Computed values

| crystal | symmetry | case | functional | remark | result |
|---|---|---|---|---|---|
| Cu2BeGeTe4 | I-4 | - | r2SCAN and r2SCAN+rVV10 | - | electronic permittivity 14.1; ionic permittivity 1.18; refractive index 3.75; birefringence 0.044; reflectance below the gap 0.335; electronic polarisability 39.2 Å³ per formula unit |
| Chevrel-phase lanthanum molybdenum sulfide(01-12) | - | - | r2SCAN | - | work function 5.06 eV |
| FeAu2RhO4 | R-3m | - | r2SCAN+U | - | net magnetic moment 0.00 μB/atom |
| TcNb8(211) | I4/mmm | - | r2SCAN | - | work function 4.05 eV |
| NiAlCrO4 | P41 | at 600 K | r2SCAN+U | - | frequency below which heat is carried (50%) 93 cm-1; frequency below which heat is carried (90%) 294 cm-1 |
| AuPS4 | P-1 | electrons | r2SCAN + SOC | The undoped crystal's own electrons and holes change the coefficient by 10 μV/K or more up to 10¹⁸ per cm³ at 900 K, and the second set's often at heavier doping and lower temperature too. Those values hang on the gap, and on giving electrons and holes the same relaxation time. r2SCAN usually makes a gap too narrow. HSE06 gives these bands a gap of 1.90 eV | Seebeck coefficient at 300 K (doping 1e+18 per cm³) -536 μV/K; Seebeck coefficient at 300 K (doping 1e+19 per cm³) -340 μV/K; Seebeck coefficient at 300 K (doping 1e+20 per cm³) -160 μV/K; Seebeck coefficient at 300 K (doping 1e+21 per cm³) -58 μV/K |
| Ga2MnTeO8 | Cmmm | - | r2SCAN+U | - | largest spin moment within a sphere 2.61 μB |
| GaCoFeGe | F-43m | - | r2SCAN | - | volume 11.9 Å³/atom |
| Y4SbTe2S | P2/m | - | r2SCAN+rVV10 | - | unscreened plasma energy of free electrons 3.27 eV; least unscreened plasma energy over polarisations 2.65 eV; lowest plasmon 15.83 eV; sunlight absorbed by an opaque piece 58 %; daylight through a 10 nm film 53 %; width of hyperbolic range 0.00 eV |
| R-3m NaHoS2(10-14) on P63/mmc MoSe2(0001) | - | - | r2SCAN+rVV10 with HSE06 band edges | 4f levels left out | valence offset (film less substrate) -0.406 eV; conduction offset (film less substrate) 1.30 eV |
| AuPt2B | R-3m | - | r2SCAN | - | plasma frequency 4.39 eV; rms Fermi velocity 7.42 ×10⁵ m/s; resistivity times mean free path 20.0 ×10⁻¹⁶ Ω m²; lowest plasma frequency 3.28 eV; highest plasma frequency 6.03 eV; resistivity times mean free path along best axis 11.1 ×10⁻¹⁶ Ω m² |
| AuFe(101) | P4/nmm | - | r2SCAN | - | surface energy 1.35 J/m2 |
| AlEr2 | Pnma | - | r2SCAN | - | bulk modulus 60 GPa |
| Al2CuY | Cmcm | - | SevenNet-l3i5 (machine-learned potential) | doubtful: it relaxed to a cell whose proportions differ from the given one's by over 8% | lowest optical phonon at the zone centre (negative if imaginary) 91.37 cm⁻¹ |
| sinoite (disilicon dinitride oxide) | - | - | r2SCAN | without LO-TO splitting | highest zone-center phonon frequency 1081 cm-1 |
| CuBS2 | I-42d | - | r2SCAN | - | mean electron effective mass 0.45 m_e |
| orthorhombic perovskite strontium metaplumbate | - | - | HSE06 (on a learned potential's structures, which DFT didn't relax again where its forces were small, with any size correction from that potential's own relaxations, and in HSE06's lattice) | here with no correction for the supercell's size | migration barrier for interstitial Cu along the easiest path, by HSE06 0.457 eV |
| AlZn3Sc2 | Fmmm | - | r2SCAN | - | resistivity times mean free path along worst axis 15.8 ×10⁻¹⁶ Ω m²; spin polarisation of current -12 % |
| Ta2Li8O9 | P-1 | vacant Li site (Va_Li), site 2i at 0.45 0.12 0.26 | r2SCAN with HSE06 band edges | - | unpaired electrons (charge +2) 1; unpaired electrons (charge +1) 0.00; unpaired electrons (charge 0) 1; unpaired electrons (charge -1) 0.00 |
| bismuth nickel manganese oxide | R3 | - | HSE06 | - | sizes of the largest moments within atomic spheres (Mn) 2.73 μB; sizes of the largest moments within atomic spheres (Ni) 1.68 μB |
| ZnBa2SeO6 | Fm-3m | - | r2SCAN | - | formation energy -1.93 eV/atom |
| ZnTi4Si7 | I-4m2 | - | r2SCAN | - | permittivity at 633 nm (ε1) 10; permittivity at 633 nm (ε2) 24 |
| NpLaK2S4 | P2/m | - | r2SCAN+rVV10 | - | distance to the next valence band of its spin 0.22 eV |
| Pt2Ti5C3 | R-3m | - | r2SCAN | - | interband ε2 (0.5 eV) 66; interband ε2 (0.75 eV) 43; interband ε2 (1 eV) 27; interband ε2 (1.25 eV) 23; interband ε2 (1.5 eV) 20; interband ε2 (2 eV) 22 |